## Ca₂Ti₃O₈ (space group C2/m, #12)
r2SCAN results
ion-clamped dielectric constant (r²SCAN): 4.44

## rubidium tetrafluoroaluminate (space group P4/mbm, #127)
r2SCAN results
ion-clamped dielectric constant (r²SCAN): 2.04

## lead fluorosilicate (space group C2/c, #15)
r2SCAN results
ion-clamped dielectric constant (r²SCAN): 2.59

## beta-gallium selenide (space group P6₃/mmc, #194)
r2SCAN results
ion-clamped dielectric constant (r²SCAN): 6.79
measured: electronic permittivity 7.44 (hexagonal, in the basal plane)

## perovskite cadmium hafnate
r2SCAN results
ion-clamped dielectric constant (r²SCAN): 4.70

## Lu₂ZrO₅ (space group Cmcm, #63)
r2SCAN results
ion-clamped dielectric constant (r²SCAN): 3.71

## BiVTeO₆ (space group P2₁2₁2, #18)
r2SCAN results
ion-clamped dielectric constant (r²SCAN): 4.74

## TlAsO₂ (space group Pca2₁, #29)
r2SCAN results
ion-clamped dielectric constant (r²SCAN): 4.73

## Bi2O3 (space group C2/c)
r2SCAN results
ion-clamped dielectric constant (r²SCAN): 5.59

## Tl3SbTe3 (space group P213)
r2SCAN results
ion-clamped dielectric constant (r²SCAN): 13.87

## Ba3Sc2WO9 (space group P-3m1)
r2SCAN results
ion-clamped dielectric constant (r²SCAN): 4.56

## cubic zirconium vanadate (space group Pa3̄, #205)
r2SCAN results
ion-clamped dielectric constant (r²SCAN): 3.86